{"compound": "SrAu₆Ga₄", "space_group": "P6̄m2", "method": "r2SCAN meta-GGA", "remark": "metallic, and in good metals electrons carry most of the heat", "Pugh's ductility index (B/G)": 4.69, "longitudinal wave speed cL [km/s]": 3.25, "transverse sound velocity [km/s]": 1.32, "mean acoustic wave velocity [km/s]": 1.50, "T_Debye [K]": 168, "κL,min [W/mK]": 0.46}
{"compound": "TiCuSi", "space_group": "Pnma", "method": "r2SCAN meta-GGA", "thermal pressure coefficient along the a axis at 300 K [MPa/K]": 4.4, "thermal pressure coefficient along the b axis at 300 K [MPa/K]": 4.7, "compressive thermal stress along c per unit temperature rise in a fixed cell at 300 K [MPa/K]": 4.8}
{"compound": "Ba₂CrNbO₆", "space_group": "Fm3̄m", "method": "rev-vdW-DF2", "remark": "not the ground state; doubtful: it includes the strain energy of another functional's geometry", "formation energy from the elements [eV per atom]": -2.98}
{"compound": "Na3Dy2SbTe6", "space_group": "C2/m", "method": "HSE06 hybrid DFT", "remark": "4f levels left out", "calculated band gap [eV]": 2.29}